Calculated properties

Q: What does r2SCAN meta-GGA give for monoclinic AuRbCsF6 in Cm, no. 8 (+3% biaxial strain in the (010) plane)?
A: The E_strain is 3.912 meV atom⁻¹ and the average of the two in-plane principal stresses (tension taken as positive) is 1.055 GPa.

Task: estimate the SevenNet-0 (machine-learned potential) result for tetragonal Pt7Co in I4/mmm, no. 139 (+1.6% biaxial strain in the (001) plane).
Answer: E_strain 2.979 meV atom⁻¹ and average of the two in-plane principal stresses (tension taken as positive) 1.802 GPa

Task: estimate the DFT (PBEsol) result for monoclinic Cd2PbRb2Se4 in C2/m, no. 12 (+3% uniaxial strain along [010], other dimensions held).
Answer: E_strain 4.244 meV atom⁻¹ and σ (uniaxial, tension positive) 1.458 GPa

Task: estimate the r2SCAN meta-GGA result for dolomite-type Mg0.5Cd0.5CO3 (-4.5% uniaxial strain along [11-20], other dimensions held).
Answer: E_strain 17.96 meV atom⁻¹ and σ (uniaxial, tension positive) -12.33 GPa

Task: estimate the r2SCAN meta-GGA result for tetragonal AlInAuCuTe4 in I-4, no. 82 (-1.6% biaxial strain in the (110) plane).
Answer: E_strain 4.489 meV atom⁻¹ and average of the two in-plane principal stresses (tension taken as positive) -1.508 GPa

Q: What does vdW-DF-cx give for monoclinic Pb2Tl2S3 in C2/m, no. 12 (+2% biaxial strain in the (001) plane)?
A: The E_strain is 4.325 meV atom⁻¹ and the average of the two in-plane principal stresses (tension taken as positive) is 1.230 GPa.

Q: What does PET-MAD-S 1.6 (machine-learned potential) give for tetragonal Cr5B3 in I4/mcm, no. 140 (+1.5% biaxial strain in the (001) plane)?
A: The E_strain is 6.336 meV atom⁻¹ and the average of the two in-plane principal stresses (tension taken as positive) is 7.372 GPa.

Task: estimate the r2SCAN meta-GGA result for hexagonal BiCa in P6_3/mmc, no. 194 (+1.6% biaxial strain in the (0001) plane, other dimensions held) (remark: doubtful).
Answer: E_strain 4.816 meV atom⁻¹

Q: What does r2SCAN meta-GGA give for hexagonal GaInO3 (+2.25% shear strain between [1-100] and [0001])?
A: The E_strain is 1.827 meV atom⁻¹ and the shear stress is 2.251 GPa.

Task: estimate the DFT (PBEsol) result for Ag2GaBSSe3 in P1 (+2% biaxial strain in the (001) plane).
Answer: E_strain 3.389 meV atom⁻¹ and average of the two in-plane principal stresses (tension taken as positive) 1.311 GPa

Q: What does DFT (PBEsol) give for Cd2Hg2ZnSe5 in R3m (-1.2% biaxial strain in the (10-10) plane)?
A: The E_strain is 1.786 meV atom⁻¹ and the average of the two in-plane principal stresses (tension taken as positive) is -0.887 GPa.

Q: What does MACE-MPA-0 (machine-learned potential) give for tetragonal Sr2Pd4As3Pb in P-4m2, no. 115 (-1.5% biaxial strain in the (110) plane)?
A: The E_strain is 2.753 meV atom⁻¹ and the average of the two in-plane principal stresses (tension taken as positive) is -1.362 GPa.

Task: estimate the GFN1-xTB (tight binding) result for tetragonal Al6P5As in P-4m2, no. 115 (-1.6% uniaxial strain along [001]).
Answer: E_strain 1.087 meV atom⁻¹ and σ (uniaxial, tension positive) -0.987 GPa

Q: What does DFT (PBEsol) give for cubic RhRbCs2O6 in Fm-3m, no. 225 (+2% biaxial strain in the (001) plane)?
A: The E_strain is 4.023 meV atom⁻¹ and the average of the two in-plane principal stresses (tension taken as positive) is 1.654 GPa.

Task: estimate the optB88-vdW+U result for rhombohedral ordered Mg0.2Zn0.8S0.6Se0.4 in R3m, no. 160 (+3.6% uniaxial strain along [1-100]).
Answer: E_strain 6.368 meV atom⁻¹ and σ (uniaxial, tension positive) 2.688 GPa

Task: estimate the N12 result for cubic TaC (+1.6% biaxial strain in the (110) plane) (remark: doubtful).
Answer: E_strain 11.38 meV atom⁻¹

Task: estimate the r2SCAN meta-GGA result for hexagonal In3Cu2Ti3 in P-62m, no. 189 (+1.6% biaxial strain in the (0001) plane, other dimensions held) (remark: doubtful).
Answer: E_strain 7.012 meV atom⁻¹ and average of the two in-plane principal stresses (tension taken as positive) 3.832 GPa

Q: What does r2SCAN meta-GGA give for trigonal AlIn5P5Sb in P3m1, no. 156 (+2% uniaxial strain along [1-100], other dimensions held)?
A: The E_strain is 3.335 meV atom⁻¹ and the σ (uniaxial, tension positive) is 2.121 GPa.

Task: estimate the MACE-MPA-0 (machine-learned potential) result for orthorhombic AgCo7 in Fmm2, no. 42 (+3% biaxial strain in the (001) plane, other dimensions held).
Answer: E_strain 24.69 meV atom⁻¹ and average of the two in-plane principal stresses (tension taken as positive) 10.41 GPa

Q: What does r2SCAN meta-GGA give for rhombohedral Ga5In2P6Sb in R3m, no. 160 (+0.75% biaxial strain in the (0001) plane)?
A: The E_strain is 1.201 meV atom⁻¹ and the average of the two in-plane principal stresses (tension taken as positive) is 1.196 GPa.

Q: What does PET-MAD-S 1.6 (machine-learned potential) give for Ag2ZnSnS4 in Pc (+1.5% biaxial strain in the (001) plane, other dimensions held)?
A: The E_strain is 4.041 meV atom⁻¹ and the average of the two in-plane principal stresses (tension taken as positive) is 1.791 GPa.

Q: What does PET-OMAD-S (machine-learned potential) give for o-HfO2 in Pca2_1, no. 29 (-2% biaxial strain in the (100) plane)?
A: The E_strain is 10.92 meV atom⁻¹ and the average of the two in-plane principal stresses (tension taken as positive) is -7.961 GPa.

Task: estimate the r2SCAN meta-GGA result for monoclinic ordered In0.25Ga0.25Al0.5P in Cm, no. 8 (-1.5% biaxial strain in the (001) plane).
Answer: E_strain 4.712 meV atom⁻¹ and average of the two in-plane principal stresses (tension taken as positive) -2.353 GPa

Q: What does MEAM (force field) give for rock salt AlN (-2.4% biaxial strain in the (001) plane)?
A: The E_strain is 18.21 meV atom⁻¹ and the average of the two in-plane principal stresses (tension taken as positive) is -15.09 GPa.